Simulation summary

Q: What does hybrid DFT (HSE06) give for HfMoGe4 in C2/m?
A: The calculated band-gap energy is 0.00 eV.

Task: estimate the r2SCAN+rVV10 result for Sn3Sb in C222.
Answer: electric field gradient (EFG) Vzz at antimony nuclei 8.48 ×10²¹ V/m², asymmetry parameter of the electric field gradient at Sb 0.13, magnitude of the Sb quadrupole coupling constant 111 MHz and frequency of the uppermost Sb NQR line 33.3 MHz

Task: estimate the optPBE-vdW result for beta-LiSn in I41/amd (remark: doubtful: it includes the strain energy of another functional's geometry).
Answer: enthalpy of formation -0.33 eV atom⁻¹
In experiments on LiSn (ζ), the formation enthalpy is -70.2 kJ/mol.

Q: What does HSE06+D3 give for LiSbS in P4/nmm?
A: The net magnetization is 0.00 μ_B/atom.

Task: estimate the DFT (r2SCAN) result for BiZn2O2(PO4) in Pnma.
Answer: Bi 6s orbital occupancy per atom 1.7, occupied Bi 6s band center relative to the valence band maximum -8.40 eV, Bi 6p orbital occupancy per atom 1.4, occupied Bi 6p band center relative to the valence band maximum -3.54 eV, Zn 3d orbital occupancy per atom 9.9 and occupied Zn 3d band center relative to the valence band maximum -4.68 eV

Task: estimate the DFT (r2SCAN) result for DyY2Ni in Pnma.
Answer: G 19 GPa and elastic modulus (E) 51 GPa

Q: What does r2SCAN+U give for GaV2O5 in C2/c?
A: The me* along b is 1.8 mₑ, the electron effective mass along a is 1.9 mₑ and the effective electron mass along c* is 6.5 mₑ.

Q: What does r2SCAN+U+rVV10 give for CuN4H12I4 in C2/m?
A: The magnitude of the N quadrupole coupling constant is 2.33 MHz and the frequency of the uppermost N NQR line is 1.77 MHz.

Task: estimate the r2SCAN with HSE06 band edges result for Ni_Cu in Cu2InAlSe4 in I-4 (Wyckoff position 2a (0, 0, 0)).
Answer: (+1/0) charge transition level above the VBM 0.79 eV and (+1/0) charge transition level below the CBM 0.68 eV

Q: What does r2SCAN+rVV10 give for Mg3ZnSe4 in P-43m (at 300 K)?
A: The cubic anharmonic force as a percentage of the harmonic force at classical thermal displacements is 21, the percentage share of four-phonon interactions in the scattering of heat-conducting phonons is 16 and the coherence contribution to lattice thermal conductivity in percent is 1.

Task: estimate the r2SCAN+rVV10 with HSE06 band edges result for Fm-3m Mg2Ge(111) on I4/mmm Bi2O2Se(101).
Answer: valence band step from Bi2O2Se to Mg2Ge 1.56 eV and conduction band step from Bi2O2Se to Mg2Ge 1.03 eV

Task: estimate the DFT (r2SCAN) result for NiRhPt in Cm.
Answer: enthalpy of formation -0.05 eV atom⁻¹

Q: What does HSE06+SOC give for YAgMgTe3 in P2_1/m?
A: The ratio of electrical conductivity to relaxation time at 600 K without doping is 0.00078 ×10¹⁸ per Ω m s and the ratio of electrical conductivity to relaxation time at 900 K without doping is 0.026 ×10¹⁸ per Ω m s.

Q: What does DFT (r2SCAN) give for Nb3Mn2Al3 in Immm?
A: The 11 component of the elastic stiffness tensor in Voigt notation is 170 GPa, the 12 component of the elastic stiffness tensor in Voigt notation is 101 GPa, the 13 component of the elastic stiffness tensor in Voigt notation is 106 GPa, the 22 component of the elastic stiffness tensor in Voigt notation is 171 GPa, the 23 component of the elastic stiffness tensor in Voigt notation is 125 GPa and the 33 component of the elastic stiffness tensor in Voigt notation is 124 GPa.

Task: estimate the DFT (r2SCAN) result for In5Ga2 in Ibam.
Answer: cell volume per atom 24.1 Å3/atom

Q: What does DFT-PBEsol give for the Ca2GeP2 (100) surface in Cmc2_1 (3.8 Å thin film)?
A: The CBM depth below vacuum is 1.77 eV.

Q: What does a dielectric-dependent hybrid+SOC give for the LaAl0.75In0.25O3–AgTaO3 heterointerface, (001) orientation, at the in-plane lattice constant of LaAl0.75In0.25O3?
A: The valence band step from AgTaO3 to LaAl0.75In0.25O3 is -0.744 eV, the calculated band gap Eg of LaAl0.75In0.25O3 is 6.290 eV and the calculated band gap Eg of AgTaO3 is 3.240 eV.

Q: What does hybrid DFT (HSE06) give for Sb_Ge in Dy3CuGeSe7 in P6_3 (remark: 4f levels left out)?
A: The (+1/0) charge transition level above the VBM is 1.23 eV, the (+1/0) charge transition level below the CBM is 0.81 eV, the (0/−1) charge transition level above the VBM is 1.36 eV and the (0/−1) charge transition level below the CBM is 0.67 eV.

Q: What does DFT (r2SCAN) give for Mg2Pd2Ga3 in C2/m?
A: The spectral extent of optical hyperbolicity is 0.00 eV and the interband ε2 averaged over 800–2500 nm is 35.

Q: What does HSE06+SOC give for ordered MoSe0.5S1.5 in P3m1?
A: The intrinsic charge-carrier density (ni, 600 K) is 1.1e+15 per cm³ and the intrinsic charge-carrier density (ni, 900 K) is 8.3e+16 per cm³.

Q: What does DFT (r2SCAN) give for La2NiIrGa in P4/nmm?
A: The cell volume per atom is 23.6 Å3/atom.

Q: What does DFT (r2SCAN) give for La2CuP2O in C2/m (at 300 K)?
A: The wavenumber below which vibrational modes carry 50% of the heat current is 53 cm-1 and the wavenumber below which vibrational modes carry 90% of the heat current is 133 cm-1.

Q: What does HSEsol+SOC give for Cs2Li4BiSb in Pmm2 (remark: without LO-TO splitting)?
A: The highest optical phonon frequency at Γ is 394 cm-1.

Q: What does DFT (r2SCAN) give for MgZn2Ga3 in Cmmm?
A: The ρ × λ (worst axis) is 8.09 ×10⁻¹⁶ Ω m².

Q: What does r2SCAN+U shifted to the HSE06 gap give for CrTcO4Cl in P-1?
A: The RI (long-wavelength limit) is 2.39, the ion-clamped dielectric constant is 5.73, the optical constant n at 589 nm is 2.95, the long-wavelength refractive-index anisotropy is 0.190, the optical anisotropy Δn (589 nm) is 0.852 and the absorption threshold for vertical transitions at α = 1 μm⁻¹ is 1.89 eV.

Q: What does r2SCAN+rVV10 with dielectric-dependent hybrid r2SCAN band edges give for Fd-3m Si(100) covered by I-42d ZnSiAs2(100), lattice match 2 (remark: this method missed its lab check)?
A: The valence band step from Si to ZnSiAs2 is 0.14 eV and the conduction band step from Si to ZnSiAs2 is 0.80 eV.

Q: What does r2SCAN+rVV10 give for Cs6SI2Br2 in C2/m?
A: The electron effective mass mn* (density of states) is 0.50 mₑ, the effective density of states in the conduction band at 300 K is 9e+18 per cm³, the energy of the next conduction band above the lowest one is 1.49 eV, the hole density-of-states effective mass is 30 mₑ, the hole effective density of states (Nv) at 300 K is 4.1e+21 per cm³ and the valence-band separation Ev1 − Ev2 is 0.00 eV.

Task: estimate the DFT (r2SCAN) result for weberite-type La3TaO7.
Answer: distance to the convex hull 6 meV/atom, cohesive energy 7.24 eV atom⁻¹, volumetric mass density 7.04 g/cm3 and SOC-corrected formation energy -3.640 eV atom⁻¹

Task: estimate the DFT (r2SCAN) result for the Mössbauer hyperfine parameters of 193Ir in La2NiIrZn4 in Amm2.
Answer: Ir Mössbauer isomer shift with respect to iridium metal 1.26 mm/s

Q: What does DFT (r2SCAN) give for the HoRh2Ge2 (101) surface in I4/mmm (outermost layer Rh, subsurface Ge)?
A: The workfunction is 4.78 eV.

Q: What does DFT-PBEsol give for BaPdLiGa in R3m?
A: The lowest q = 0 optical phonon frequency ν_opt (minus sign if imaginary) is 45.57 cm-1.

Q: What does r2SCAN+rVV10 give for U2O2IBr in P4mm?
A: The enthalpy of formation is -2.60 eV atom⁻¹.